Computed values

Compound; Symmetry; Case; Functional; Remark; Result; lab value
GdCo2B2C; No. 139; -; DFT (r2SCAN); -; "average atomic basin volume of gadolinium from Bader analysis 14.7 Å³; average atomic basin volume of cobalt from Bader analysis 11.8 Å³; average atomic basin volume of boron from Bader analysis 6.8 Å³; average atomic basin volume of carbon from Bader analysis 13.4 Å³"; -
cubic diamond (C); -; Si(C)–P(C) complex; DFT (r2SCAN); -; "lowest energy found at a separation of 2.52 Å relative to the nearest-neighbor pair (charge state +1) -2.00 eV; lowest energy found at a separation of 2.95 Å relative to the nearest-neighbor pair (charge state +1) -1.97 eV; lowest energy found at a separation of 3.56 Å relative to the nearest-neighbor pair (charge state +1) -1.88 eV"; -
IrSF; No. 160; -; r2SCAN shifted to the HSE06 gap+SOC; -; "static refractive index n(0) 2.77; high-frequency dielectric constant 7.68; refractive index at 589 nm 3.06; birefringence Δn at long wavelengths 0.767; birefringence at 589 nm 1.015; direct optical absorption onset E_onset at 1 μm⁻¹ 2.75 eV"; -
LaPdAg; No. 62; -; DFT (r2SCAN); -; "Pd–Ag nearest-neighbor distance 2.86 angstrom; La–Pd nearest-neighbor distance 3.05 angstrom"; -
Pt3AuS4; No. 65; -; DFT (r2SCAN); -; "mass per unit volume 9.68 g cm⁻³; energy relative to competing phases 49 meV per atom; E_coh per atom 4.43 eV/atom; DOS at the Fermi level 0.28 per eV per atom"; -
C2N2; No. 61; -; r2SCAN+D3(BJ); -; average volume per atom 16 Å³/atom; -
CeScSi; No. 139; -; DFT (r2SCAN); -; "silicon 3p occupation number per atom 3.2; EF-referenced center of mass of the occupied Si 3p partial DOS -1.92 eV"; -
Hg4At3Br5; No. 8; -; optB88-vdW; doubtful: it includes the strain energy of another functional's geometry; E_form -0.5 eV/atom; -
Au3TaSe4; No. 215; -; r2SCAN+rVV10; -; "hull distance 112 meV per atom; E_coh per atom 4.11 eV/atom; mass per unit volume 8.31 g cm⁻³; ΔEf with SOC -0.287 eV/atom"; -
Zn2SeTe; R3m; +3% biaxial strain in the (0001) plane; hybrid DFT (HSE06); -; calculated band gap 1.5 eV; unstrained ZnSe0.5Te0.5 (alloy, F-43m): band gap 2.3 eV
CrTiO3(OH); No. 26; -; HSE06, on the structure from r2SCAN+U, of the electrons alone, at long wavelengths; -; "linear birefringence 0.222; refractive index 2.151"; -
CsRbPdF4; No. 47; -; N12; -; average volume per atom 23 Å³/atom; -
Ta3Nb2Pt; No. 123; -; DFT (r2SCAN); -; E_form -0.2 eV/atom; -
Ba3CeHf2O9; No. 164; -; DFT (r2SCAN); -; "n-type DOS effective mass 39 m0; conduction-band effective DOS at 300 K 6.2e+21 cm⁻³; gap to the next-higher conduction band 0.27 eV; effective mass (holes) 2.1 m0; density of states effective mass of holes 4.4 m0; effective valence band density of states (300 K) 2.3e+20 cm⁻³"; -
Mg3Cu2Al; No. 227; -; DFT (r2SCAN); -; bulk elastic modulus 73 GPa; -
NaBi(CO3)2; No. 26; -; r2SCAN shifted to the HSE06 gap; -; "direct optical absorption onset E_onset at 1 μm⁻¹ 5.75 eV; calculated onset energy in excess of the band gap Eg 0.25 eV; direct optical absorption onset E_onset at 10 μm⁻¹ 6.19 eV; α at 589 nm (direct transitions only) 0.00 per μm; η_max of an ideal 0.5 μm thick solar cell (direct transitions only) 0.0 %"; -
Ca2Ni17; No. 166; -; r2SCAN+SOC; -; spin contribution to the magnetization 0.52 T; -
LiYW2O8; No. 13; p-type carriers; r2SCAN+SOC; -; "Seebeck coefficient S at T = 600 K and doping concentration 1e+18 cm⁻³ 763 uV/K; Seebeck coefficient S at T = 600 K and doping concentration 1e+19 cm⁻³ 565 uV/K; Seebeck coefficient S at T = 600 K and doping concentration 1e+20 cm⁻³ 368 uV/K; Seebeck coefficient S at T = 600 K and doping concentration 1e+21 cm⁻³ 180 uV/K"; -
Nb2SeS; No. 8; -2% (001) biaxial strain; DFT (r2SCAN); -; calculated band gap 0.0 eV; -
ZnSbAs; No. 160; -; DFT (r2SCAN); -; "intermediate principal plasma energy normalized to the largest 0.87; fraction of incident solar radiation absorbed by a flat surface 26 %; visible light transmittance of a film 10 nm thick 14 %; −Re(ε)/Im(ε) at a wavelength of 633 nm 0.55; reflectance (633 nm) 70 %; difference in reflectivity between polarization directions at a wavelength of 633 nm 12 points"; -
4H-BaRhO3(10-10) surface; -; a half layer of Ba2O2 termination above 2 O; DFT (r2SCAN); -; isotropic surface stress f (tensile positive) 0.3 N/m; -
SrCaGe2O6; No. 51; 2/2 superlattice; DFT-PBEsol; -; bulk elastic modulus 186 GPa; -
La4Ni2C5; No. 25; -; DFT (r2SCAN); -; "bare intraband plasma frequency ħω_p 2.09 eV; lowest principal unscreened plasma frequency 1.71 eV; energy of the lowest plasmon mode 13.34 eV; solar absorptance of an opaque sample 57 %; T_vis of a 10 nm film 34 %; width of the hyperbolic frequency range 0.00 eV"; -
Y4S5Te; No. 12; -; DFT-PBEsol; -; Debye temperature from elastic wave velocities 265.7 K; -
Ni8Al; No. 139; -; DFT-PBEsol; -; lowest zone-center optical phonon frequency (negative if imaginary) 186.2 cm⁻¹; -
Y2AuGe; No. 38; keeping the Y2PdGe lattice; hybrid DFT (HSE06); -; lowest zone-center optical phonon frequency (negative if imaginary) 86.82 cm⁻¹; -
Hf3O; R-3c; -; DFT (r2SCAN); -; magnetic moment per atom 0.0 μB per atom; -
HfSi2O6(11-1) surface; No. 15; O termination above Si, from the bulk band edges; DFT (r2SCAN); -; surface electron affinity χ 2.5 eV; -
interface of SrZrO3 with K0.5Na0.5Ta0.5Nb0.5O3 grown on LaScO3(001); -; -; a dielectric-dependent hybrid+SOC; -; "valence band step from K0.5Na0.5Ta0.5Nb0.5O3 to SrZrO3 -0.587 eV; calculated Eg(SrZrO3) 5.90 eV; calculated Eg(K0.5Na0.5Ta0.5Nb0.5O3) 3.24 eV"; -
LaCu4Ga; No. 216; -; r2SCAN shifted to the HSE06 gap; -; "α at 589 nm (direct transitions only) 100 per μm; η_max of an ideal 0.5 μm thick solar cell (direct transitions only) 4.3 %"; -
AsPO5(011) surface; No. 19; O termination above O, P and 2 O; DFT (r2SCAN); -; surface formation energy 1.4 J m-2; -
SrLaGa3O7; Cmm2; at 300 K; DFT (r2SCAN); -; "third-order anharmonic force in classically sampled thermal configurations as a percent of the harmonic force 17; four-phonon share of heat-carrying phonon scattering in per cent 25; tunnelling contribution as a percentage of thermal conductivity 38"; -